Task: estimate the r²SCAN+rVV10 result for monoclinic EuF5Ga (space group P2_1) (remark: the magnetic order is undecided).
Answer: total magnetic moment per formula unit 7.0 μB

Q: What does r2SCAN give for tetragonal GaGeK (space group P4/nmm)?
A: The total magnetic moment per formula unit is 0.00 μB.